First-principles data

indium gallium phosphide In₂Ga₅P₇ (R3m)
functional: GGA-PBEsol
elastic tensor component C13: 40.02 GPa
elastic tensor component C33: 161.3 GPa
elastic tensor component C44: 38.58 GPa
νH: 0.260
estimated Vickers hardness (empirical correlation): 6.704 GPa
polycrystalline longitudinal sound velocity: 5.599 km s⁻¹

intermetallic W₂Co₃Cu (R-3m)
functional: GGA-PBEsol
elastic tensor component C13: 188.0 GPa
elastic tensor component C33: 474.9 GPa
elastic tensor component C44: 130.4 GPa
highest spin moment of any atom: 0.390 μ_B
νH: 0.291
polycrystalline longitudinal sound velocity: 5.833 km s⁻¹

Ca3BSbO3 (P63/mmc)
functional: GGA-PBEsol
elastic tensor component C13: 28.65 GPa
elastic tensor component C33: 103.1 GPa
elastic tensor component C44: 35.43 GPa
νH: 0.227
polycrystalline longitudinal sound velocity: 5.939 km s⁻¹
polycrystalline shear wave velocity: 3.529 km s⁻¹

beryllium cadmium sulfide BeCd₃S₄ (I-42m)
functional: r²SCAN
elastic tensor component C13: 58.79 GPa
elastic tensor component C33: 86.55 GPa
elastic tensor component C44: 33.59 GPa
νH: 0.341
polycrystalline longitudinal sound velocity: 4.774 km s⁻¹
polycrystalline shear wave velocity: 2.346 km s⁻¹